First-principles data

Within DFT (PBEsol), PdFe2 [I4/mmm] is found to have a magnetic moment of 5.69 μB per formula unit.

MnCuLaGe2 [I-4m2] was studied in r2SCAN meta-GGA, where its magnetic moment equals 4.01 μB per formula unit.

Within HSE06 hybrid DFT, ThAl2CaO6 [Imm2] is found to have a magnetic moment of 0.00 μB per formula unit.

Within r2SCAN+rVV10, ZnCdCa2As2S [R3m] is found to have a magnetic moment of 0.00 μB per formula unit.

iron(III) bromide [R-3] was studied in DFT-LDA (remark: other calculations of this phase find no net moment), where its magnetic moment equals 4.78 μB per formula unit.

Within r2SCAN meta-GGA, NbYF6 [R-3m] is found to have a magnetic moment of 0.00 μB per formula unit.

Within r2SCAN meta-GGA, MnPtSb [F-43m] is found to have a magnetic moment of 4.16 μB per formula unit.

Within r2SCAN meta-GGA, NiV4InSe8 [F-43m] (remark: doubtful; another spin order may be lower) is found to have a magnetic moment of 6.99 μB per formula unit.

RhFe3Hf4 [P4/mmm] was studied in PBEsol+SOC (remark: another spin order may be lower), where its magnetic moment equals 0.78 μB per formula unit.

Within r2SCAN meta-GGA, RbScCoF6 [Imma] is found to have a magnetic moment of 0.00 μB per formula unit.

Within r2SCAN+rVV10, K2V2S5 [C2/c] is found to have a magnetic moment of 2.00 μB per formula unit.

Within r2SCAN meta-GGA, vacancy-ordered double perovskite potassium hexabromopalladate(IV) is found to have a magnetic moment of 0.00 μB per formula unit.